{"formula": "monoclinic MgZn5S4Te2", "sg": "Cm", "xc": "DFT-r2SCAN", "lowest optical phonon at the zone centre (negative if imaginary) [cm⁻¹]": 46.12}
{"formula": "tetragonal Ti2VSi2", "sg": "P4/mbm", "case": "+1% uniaxial strain parallel to [110]", "xc": "DFT-HSE06", "lowest optical phonon at the zone centre (negative if imaginary) [cm⁻¹]": 140.4}
{"formula": "orthorhombic Fr2ZnTiS4", "sg": "Fddd", "xc": "r2SCAN+rVV10", "energy of formation [eV per atom]": -1.46}
{"formula": "CsScMo2O8", "sg": "P-3m1", "case": "Tb on Sc's site, in the growth that favours it most", "xc": "r2SCAN with HSE06 band edges", "formation energy with Fermi level in mid gap [eV]": 0.42}
{"formula": "CuxAg1−xGaTe2 (x = 0.25)", "sg": "I-42d", "case": "random solid solution", "xc": "r2SCAN+rVV10", "energy of formation [eV per atom]": -0.30}
{"formula": "Ag2Sc2TiS6", "sg": "P-31m", "xc": "DFT-r2SCAN", "field gradient Vzz (Ti) [×10²¹ V/m²]": -0.62, "field gradient's asymmetry (Ti)": 0.00, "quadrupole coupling size (Ti) [MHz]": 3.71, "highest NQR line (Ti) [MHz]": 0.796, "field gradient Vzz (S) [×10²¹ V/m²]": -3.75, "field gradient's asymmetry (S)": 0.92}
{"formula": "amorphous Sb23Te66Se11", "xc": "r2SCAN+rVV10", "remark": "a learned potential made the glass", "density [g/cm³]": 5.822, "Young's modulus [GPa]": 21.783, "mean coordination": 2.543, "mean bond length [Å]": 2.855, "formation energy [eV/atom]": 0.016}
{"formula": "hexagonal SrRh6Sn3Si", "sg": "P-6m2", "xc": "DFT-r2SCAN", "states at the Fermi level per eV per atom of its element (Sr 4d)": 0.24, "states at the Fermi level per eV per atom of its element (Rh 4d)": 0.75, "states at the Fermi level per eV per atom of its element (Sn 5s)": 0.031, "states at the Fermi level per eV per atom of its element (Sn 5p)": 0.19, "states at the Fermi level per eV per atom of its element (Si 3p)": 0.12}
{"formula": "orthorhombic SbAsTe3", "sg": "Pnma", "xc": "r2SCAN+rVV10", "mean Bader charge (Sb) [e]": 0.61, "mean Bader charge (As) [e]": 0.19, "mean Bader charge (Te) [e]": -0.27}
{"formula": "Tm5Rh4Ge10", "sg": "P4/mbm", "case": "(110) surface, slab: large", "xc": "the study of adsorption in BEEF-vdW (on RPBE's structures)", "spread of the adsorption energy of H over BEEF-vdW's ensemble [eV]": 0.07}
{"formula": "Sb in place of Si at the interface of Er3Si5(11-21) on Si(001)", "case": "1.69×10¹⁴ per cm²", "xc": "DFT-HSE06", "remark": "a nearly equal site gives another shift; a lone dopant may differ; an idealized interface; the same calculation in r2SCAN failed its lab check", "electron barrier [eV]": 0.33, "hole barrier [eV]": 0.82}
{"formula": "monoclinic BaSi(PO4)2", "sg": "C2/m", "case": "aluminum at the silicon position (Al_Si)", "xc": "r2SCAN with HSE06 band edges", "remark": "further charges may be stable", "zero phonon line (electron capture at charge 0) [eV]": 5.90, "relaxation energy (electron capture at charge 0) [eV]": 1.59, "mean phonon energy (electron capture at charge 0) [meV]": 94, "lower bound on the Huang Rhys factor (electron capture at charge 0)": 16.9, "classical barrier to nonradiative capture (electron capture at charge 0) [eV]": 2.90, "emission peak if radiative (electron capture at charge 0) [eV]": 4.30}
{"formula": "monoclinic C4H14N2O10Te2V2", "sg": "P2_1/c", "xc": "r2SCAN+U+rVV10 shifted to the HSE06 gap", "refractive index at long wavelengths": 1.91, "electronic permittivity": 3.66, "refractive index at 589 nm": 1.96, "birefringence at long wavelengths": 0.078, "birefringence at 589 nm": 0.095, "Abbe number": 25}
{"formula": "Rh5AgGa4", "sg": "P4/mmm", "xc": "DFT-r2SCAN", "bulk modulus [GPa]": 192}
{"formula": "YPt3Zn2", "sg": "P63/mmc", "xc": "DFT-r2SCAN", "states at the Fermi level per eV per atom of its element (Y 4d)": 0.50, "states at the Fermi level per eV per atom of its element (Pt 5d)": 0.19, "states at the Fermi level per eV per atom of its element (Zn 3d)": 0.012}
{"formula": "orthorhombic Pd6Au5Bi", "sg": "Immm", "xc": "DFT-r2SCAN", "shear modulus [GPa]": 37, "Young's modulus [GPa]": 103}
{"formula": "rhombohedral HgBiAs", "sg": "R3m", "xc": "r2SCAN+rVV10", "bulk modulus [GPa]": 21}
{"formula": "tetragonal Ca2YW2O8(AsO4)", "sg": "I4_1/a", "xc": "DFT-r2SCAN", "energy above hull [meV/atom]": 0.0, "cohesive energy [eV/atom]": 6.19, "density [g/cm³]": 5.94, "formation energy with spin-orbit coupling [eV/atom]": -2.788, "experiment": "density = 5.95 g/cm³ (paraniite-(Y), single crystal, calculated from X-ray cell)"}
{"formula": "monoclinic TlSr2PuBr8", "sg": "P2/m", "xc": "r2SCAN+U", "site moments (Pu) [μB]": 4.81}
{"formula": "tetragonal Y4Ag3Zn", "sg": "P4/mmm", "case": "(001) biaxial strain, ε = +1%", "xc": "DFT (LDA)", "density of states within about 0.2 eV of the Fermi level [states/eV per atom]": 0.735}
{"formula": "triclinic ZnC6H2O4N2·2H2O", "sg": "P-1", "case": "missing carbon atom (v_C), crystallographic site 2i, (x, y, z) = (0.09, 0.88, 0.38)", "xc": "r2SCAN+rVV10 with HSE06 band edges", "zero phonon line (electron capture at charge +1) [eV]": 3.34, "relaxation energy (electron capture at charge +1) [eV]": 1.92, "mean phonon energy (electron capture at charge +1) [meV]": 63, "classical barrier to nonradiative capture (electron capture at charge +1) [eV]": 0.26, "emission peak if radiative (electron capture at charge +1) [eV]": 1.42, "emission width at 300 K (electron capture at charge +1) [eV]": 0.89}
{"formula": "AgAl", "sg": "P-6m2", "xc": "r2SCAN+rVV10", "density [g/cm³]": 6.90, "energy above competing phases [meV/atom]": 23, "cohesive energy [eV/atom]": 3.47, "states at Fermi level [per eV per atom]": 0.21}
{"formula": "tetragonal Sn2MoO6", "sg": "P4_2/mnm", "case": "(001) slab, SnO2-terminated, with MoO2 beneath", "xc": "r2SCAN+U", "empty surface states below conduction bottom [eV]": 0.14, "tensile surface stress averaged over directions [N/m]": -1.0}
{"formula": "cubic Na3HPo", "sg": "Pm-3m", "xc": "r2SCAN shifted to the HSE06 gap", "onset of direct absorption at 10 per μm [eV]": 3.18, "direct absorption at 589 nm [per μm]": 0.00, "efficiency of an ideal solar cell 0.5 μm thick by direct absorption [%]": 4.6}